DFT results

Compound; Space group; Method; Result
PuSbO4(OH)2; P-1; r²SCAN; "hull distance 50 meV/atom; crystal binding energy relative to isolated atoms 4.60 eV atom⁻¹; calculated density 6.95 g/cc; formation energy per atom including spin-orbit coupling -1.873 eV atom⁻¹"
Pb2MnPaS5; Cmc21; r²SCAN; "hull distance 40 meV/atom; crystal binding energy relative to isolated atoms 4.48 eV atom⁻¹; calculated density 6.35 g/cc; formation energy per atom including spin-orbit coupling -1.094 eV atom⁻¹"
Ba2(CN2)Cl2; C2/m; r²SCAN+rVV10; "hull distance 0.0 meV/atom; crystal binding energy relative to isolated atoms 5.36 eV atom⁻¹; calculated density 3.74 g/cc"
CuSn(PO4)2; P21/m; r²SCAN+U; "hull distance 28 meV/atom; calculated density 4.31 g/cc; formation energy per atom including spin-orbit coupling -2.074 eV atom⁻¹"
Mg3HgSe4; P-43m; r²SCAN+rVV10; "hull distance 31 meV/atom; crystal binding energy relative to isolated atoms 3.26 eV atom⁻¹; calculated density 4.58 g/cc; formation energy per atom including spin-orbit coupling -1.139 eV atom⁻¹"
CrV2O6; C2; r²SCAN+U; "hull distance 60 meV/atom; calculated density 3.58 g/cc"
CsNaHgTe2; I-4m2; r²SCAN+rVV10; "hull distance 0.0 meV/atom; crystal binding energy relative to isolated atoms 2.41 eV atom⁻¹; calculated density 5.76 g/cc; formation energy per atom including spin-orbit coupling -0.878 eV atom⁻¹"
Tl3BeF5; I4/mcm; r²SCAN; "hull distance 9 meV/atom; crystal binding energy relative to isolated atoms 4.07 eV atom⁻¹; calculated density 7.72 g/cc; formation energy per atom including spin-orbit coupling -2.397 eV atom⁻¹"
ordered Sn0.5Ge0.5O2; I41md; r²SCAN; "hull distance 50 meV/atom; crystal binding energy relative to isolated atoms 4.88 eV atom⁻¹; calculated density 6.60 g/cc; formation energy per atom including spin-orbit coupling -1.789 eV atom⁻¹"
KCoZrS3; Cmcm; r²SCAN; "hull distance 0.0 meV/atom; crystal binding energy relative to isolated atoms 4.81 eV atom⁻¹; calculated density 3.67 g/cc"
Cs2SnBr2Cl2; I4/mmm; r²SCAN+rVV10; "hull distance 7 meV/atom; crystal binding energy relative to isolated atoms 3.24 eV atom⁻¹; calculated density 3.77 g/cc; formation energy per atom including spin-orbit coupling -1.720 eV atom⁻¹"
Ca4CdF10; R-3m; r²SCAN; "hull distance 1 meV/atom; crystal binding energy relative to isolated atoms 5.11 eV atom⁻¹; calculated density 3.84 g/cc"